[r2SCAN+SOC] AuRh [No. 187] (remark: another spin order may be lower): total magnetic moment per formula unit = 0.97 μB
[SCAN] CoPtCu [No. 156] (remark: another spin order may be lower): total magnetic moment per formula unit = 2.14 μB
[PBE] Au4CoCuSn2 [No. 107] (remark: another spin order may be lower): total magnetic moment per formula unit = 1.34 μB
[optB86b-vdW] monoclinic MoO2 [P21/c]: total magnetic moment per formula unit = 0.00 μB
[r2SCAN] Na4V2O7 [No. 5]: total magnetic moment per formula unit = 0.00 μB
[r2SCAN] VGaSn [No. 62]: total magnetic moment per formula unit = 0.00 μB
[r2SCAN+rVV10] Ruddlesden-Popper Ba3Zr2S7 [No. 136]: total magnetic moment per formula unit = 0.00 μB
[r2SCAN] Zr2Cu2As3 [No. 194]: total magnetic moment per formula unit = 0.00 μB